Ba (barium metal) [Fm-3m, no. 225]
functional: AM05
cell volume V (4 atoms): 205.3 Å³

CdNaRbSe2 [Cccm, no. 66]
functional: DFT (r2SCAN)
cell volume V: 606.2 Å³
number of atoms in the cell: 20

Ge3KP3 [Pnma, no. 62]
functional: r²SCAN+rVV10
cell volume V: 670.0 Å³
number of atoms in the cell: 28
volume per atom: 23.93 Å³

GeO8Si2Ti [P-1, no. 2]
functional: DFT (r2SCAN)
cell volume V: 105.8 Å³
number of atoms in the cell: 12